- HHfSb in No. 187: r2SCAN Sb quadrupolar coupling constant CQ (absolute value) 27.6 MHz, highest zero-field quadrupole resonance frequency of the Sb nuclei 8.27 MHz, EFG tensor eigenvalue Vzz for H -0.48 ×10²¹ V/m², quadrupole asymmetry parameter for hydrogen 0.00, H quadrupolar coupling constant CQ (absolute value) 0.033 MHz, highest zero-field quadrupole resonance frequency of the H nuclei 0.025 MHz
- BaBiO6Pu in No. 163: r²SCAN+U Bi quadrupolar coupling constant CQ (absolute value) 7.68 MHz, highest zero-field quadrupole resonance frequency of the Bi nuclei 1.28 MHz, EFG tensor eigenvalue Vzz for O 4.59 ×10²¹ V/m², quadrupole asymmetry parameter for oxygen 0.66, O quadrupolar coupling constant CQ (absolute value) 2.84 MHz, highest zero-field quadrupole resonance frequency of the O nuclei 0.796 MHz
- NaAgMnBr6 in P312: r²SCAN+U+rVV10 Br quadrupolar coupling constant CQ (absolute value) 220 MHz, highest zero-field quadrupole resonance frequency of the Br nuclei 124 MHz
- kieserite-type MgSeO4·H2O in No. 15: r2SCAN H quadrupolar coupling constant CQ (absolute value) 0.214 MHz, highest zero-field quadrupole resonance frequency of the H nuclei 0.165 MHz, EFG tensor eigenvalue Vzz for Se -2.08 ×10²¹ V/m², quadrupole asymmetry parameter for selenium 0.86
- Br8In2NaPa in No. 10: r²SCAN+rVV10 In quadrupolar coupling constant CQ (absolute value) 163 MHz, highest zero-field quadrupole resonance frequency of the In nuclei 26.8 MHz
- CoNb2O6 in No. 136: r²SCAN+U Nb quadrupolar coupling constant CQ (absolute value) 20.1 MHz, highest zero-field quadrupole resonance frequency of the Nb nuclei 3.25 MHz
- AlLaNi2 in No. 51: r2SCAN Al quadrupolar coupling constant CQ (absolute value) 5.70 MHz, highest zero-field quadrupole resonance frequency of the Al nuclei 1.65 MHz
- CrKO5P2S2 in No. 5: r2SCAN Cr quadrupolar coupling constant CQ (absolute value) 9.77 MHz, highest zero-field quadrupole resonance frequency of the Cr nuclei 4.92 MHz, EFG tensor eigenvalue Vzz for P 5.20 ×10²¹ V/m², quadrupole asymmetry parameter for phosphorus 0.50, EFG tensor eigenvalue Vzz for S 15.8 ×10²¹ V/m², quadrupole asymmetry parameter for sulfur 0.66
- Bi3InNa4Te8 in No. 166: r²SCAN+rVV10 In quadrupolar coupling constant CQ (absolute value) 5.43 MHz, highest zero-field quadrupole resonance frequency of the In nuclei 0.906 MHz
- CuI in P-3m1: r²SCAN+rVV10 I quadrupolar coupling constant CQ (absolute value) 321 MHz, highest zero-field quadrupole resonance frequency of the I nuclei 96.2 MHz
- AcCsO3Zn in No. 11: r2SCAN Zn quadrupolar coupling constant CQ (absolute value) 31.1 MHz, highest zero-field quadrupole resonance frequency of the Zn nuclei 8.63 MHz, EFG tensor eigenvalue Vzz for Ac 54.6 ×10²¹ V/m², quadrupole asymmetry parameter for actinium 0.00
- GaI3KLi in No. 11: r²SCAN+rVV10 Li quadrupolar coupling constant CQ (absolute value) 0.036 MHz, highest zero-field quadrupole resonance frequency of the Li nuclei 0.019 MHz, EFG tensor eigenvalue Vzz for Ga -0.98 ×10²¹ V/m², quadrupole asymmetry parameter for gallium 0.12, Ga quadrupolar coupling constant CQ (absolute value) 4.07 MHz, highest zero-field quadrupole resonance frequency of the Ga nuclei 2.04 MHz
- BiPdSbO6 in P-31c: r2SCAN Sb quadrupolar coupling constant CQ (absolute value) 75.5 MHz, highest zero-field quadrupole resonance frequency of the Sb nuclei 22.6 MHz, EFG tensor eigenvalue Vzz for O -12.7 ×10²¹ V/m², quadrupole asymmetry parameter for oxygen 0.38, O quadrupolar coupling constant CQ (absolute value) 7.89 MHz, highest zero-field quadrupole resonance frequency of the O nuclei 2.30 MHz
- Ge2La5Ru3 in No. 199: r2SCAN Ge quadrupolar coupling constant CQ (absolute value) 6.48 MHz, highest zero-field quadrupole resonance frequency of the Ge nuclei 1.08 MHz
- Sc2InGe2 in P4/mbm: r2SCAN In quadrupolar coupling constant CQ (absolute value) 95.4 MHz, highest zero-field quadrupole resonance frequency of the In nuclei 15.9 MHz, EFG tensor eigenvalue Vzz for Ge -11.0 ×10²¹ V/m², quadrupole asymmetry parameter for germanium 0.18, Ge quadrupolar coupling constant CQ (absolute value) 52.1 MHz, highest zero-field quadrupole resonance frequency of the Ge nuclei 8.66 MHz
- NiPdCl6 in P-31c: r²SCAN+U+rVV10 Cl quadrupolar coupling constant CQ (absolute value) 47.5 MHz, highest zero-field quadrupole resonance frequency of the Cl nuclei 25.1 MHz
- CsInK2O3 in No. 12: r2SCAN In quadrupolar coupling constant CQ (absolute value) 286 MHz, highest zero-field quadrupole resonance frequency of the In nuclei 47.6 MHz
- double perovskite Ca2O6ScTa: r2SCAN Sc quadrupolar coupling constant CQ (absolute value) 3.37 MHz, highest zero-field quadrupole resonance frequency of the Sc nuclei 0.661 MHz, EFG tensor eigenvalue Vzz for Ta 4.44 ×10²¹ V/m², quadrupole asymmetry parameter for tantalum 0.98, Ta quadrupolar coupling constant CQ (absolute value) 340 MHz, highest zero-field quadrupole resonance frequency of the Ta nuclei 65.4 MHz
- Cu5Ga2Zn2 in No. 12: r2SCAN Ga quadrupolar coupling constant CQ (absolute value) 29.4 MHz, highest zero-field quadrupole resonance frequency of the Ga nuclei 14.7 MHz
- C10H13NOS in No. 2: r²SCAN+rVV10 N quadrupolar coupling constant CQ (absolute value) 3.51 MHz, highest zero-field quadrupole resonance frequency of the N nuclei 3.06 MHz, EFG tensor eigenvalue Vzz for S 20.1 ×10²¹ V/m², quadrupole asymmetry parameter for sulfur 0.73, S quadrupolar coupling constant CQ (absolute value) 33.6 MHz, highest zero-field quadrupole resonance frequency of the S nuclei 18.2 MHz
- Ca2NiPdSn4 in No. 38: r2SCAN Pd quadrupolar coupling constant CQ (absolute value) 40.2 MHz, highest zero-field quadrupole resonance frequency of the Pd nuclei 11.1 MHz
- GaNi2Zn in No. 123: r2SCAN Zn quadrupolar coupling constant CQ (absolute value) 6.19 MHz, highest zero-field quadrupole resonance frequency of the Zn nuclei 1.86 MHz, EFG tensor eigenvalue Vzz for Ga -0.40 ×10²¹ V/m², quadrupole asymmetry parameter for gallium 0.00, Ga quadrupolar coupling constant CQ (absolute value) 1.67 MHz, highest zero-field quadrupole resonance frequency of the Ga nuclei 0.837 MHz
- In3MgY5 in No. 193: r2SCAN In quadrupolar coupling constant CQ (absolute value) 133 MHz, highest zero-field quadrupole resonance frequency of the In nuclei 21.9 MHz
- InNbSSe in No. 156: r2SCAN Nb quadrupolar coupling constant CQ (absolute value) 37.4 MHz, highest zero-field quadrupole resonance frequency of the Nb nuclei 6.23 MHz, EFG tensor eigenvalue Vzz for Se 1.19 ×10²¹ V/m², quadrupole asymmetry parameter for selenium 0.00, EFG tensor eigenvalue Vzz for S 1.42 ×10²¹ V/m², quadrupole asymmetry parameter for sulfur 0.00
- HfNZr2 in No. 36: r2SCAN N quadrupolar coupling constant CQ (absolute value) 0.325 MHz, highest zero-field quadrupole resonance frequency of the N nuclei 0.288 MHz
- CsGaHO10P3 in No. 5: r2SCAN Ga quadrupolar coupling constant CQ (absolute value) 10.6 MHz, highest zero-field quadrupole resonance frequency of the Ga nuclei 5.29 MHz, EFG tensor eigenvalue Vzz for H 0.55 ×10²¹ V/m², quadrupole asymmetry parameter for hydrogen 0.14, H quadrupolar coupling constant CQ (absolute value) 0.038 MHz, highest zero-field quadrupole resonance frequency of the H nuclei 0.030 MHz
- LiSr2Pt2Al in Ibam: r2SCAN Sr quadrupolar coupling constant CQ (absolute value) 11.2 MHz, highest zero-field quadrupole resonance frequency of the Sr nuclei 1.85 MHz
- AsCl2Gd2 in No. 164: r²SCAN+rVV10 As quadrupolar coupling constant CQ (absolute value) 5.72 MHz, highest zero-field quadrupole resonance frequency of the As nuclei 2.86 MHz, EFG tensor eigenvalue Vzz for Cl -1.51 ×10²¹ V/m², quadrupole asymmetry parameter for chlorine 0.00, Cl quadrupolar coupling constant CQ (absolute value) 2.99 MHz, highest zero-field quadrupole resonance frequency of the Cl nuclei 1.49 MHz
- MgO7P2V in No. 5: r²SCAN+U V quadrupolar coupling constant CQ (absolute value) 4.11 MHz, highest zero-field quadrupole resonance frequency of the V nuclei 0.879 MHz, EFG tensor eigenvalue Vzz for P 6.66 ×10²¹ V/m², quadrupole asymmetry parameter for phosphorus 0.05
- Rh3ZnIn2 in P4/mmm: r2SCAN In quadrupolar coupling constant CQ (absolute value) 5.58 MHz, highest zero-field quadrupole resonance frequency of the In nuclei 0.930 MHz
- AlGa2Sb3 in No. 119: r²SCAN+rVV10 Al quadrupolar coupling constant CQ (absolute value) 0.063 MHz, highest zero-field quadrupole resonance frequency of the Al nuclei 0.019 MHz
- O2Rb in No. 71: r2SCAN O quadrupolar coupling constant CQ (absolute value) 15.0 MHz, highest zero-field quadrupole resonance frequency of the O nuclei 4.03 MHz